According to r2SCAN, monoclinic NaAl2O2(PO4) (space group C2/c) has a distance to the convex hull of 41 meV per atom, a cohesive energy of 5.73 eV/atom and a theoretical density of 2.93 g/cm3.